First-principles data

Ti5Mn4Al in No. 123; r2SCAN meta-GGA; resistivity × MFP, worst axis: 40.5 ×10⁻¹⁶ Ω m²; spin polarization of the current: -16 %
Mg3Pd2Cu in No. 123; r2SCAN meta-GGA; interband part of Im ε(ω) at a photon energy of 3 eV: 6.1; interband part of Im ε(ω) at a photon energy of 5 eV: 3.9
IrNi3 in No. 44; HSE06 hybrid DFT; computed VBM–CBM gap: 0.00 eV
W2Mo2Se3Te5 in No. 156, -4.5% biaxial strain in the (0001) plane; optB88-vdW; harmonic average of the effective mass of holes over crystal directions: 0.556 m_e
ilmenite-type NaNbO3 in R-3; r2SCAN meta-GGA; bulk modulus: 87 GPa; vs experimental value: NaNbO3 (Pbcm): bulk modulus 157.5 GPa (298 K)
Ba2Si in No. 225, at 300 K; r2SCAN meta-GGA; cubic anharmonic force as a percentage of the harmonic force at classical thermal displacements: 25; four-phonon scattering as a percentage of all scattering of heat-carrying phonons: 14; off-diagonal contribution to lattice thermal conductivity in percent: 3
monazite LaPO4; HSE06 hybrid DFT; computed smallest valence-to-conduction band separation at the same k-point: 7.60 eV; computed E_gap with SO coupling: 7.46 eV; vs experimental value: band gap 8.7 eV
HfW2O8 in C2/c; HSE06 hybrid DFT; volume per atom: 16.6 Å^3/atom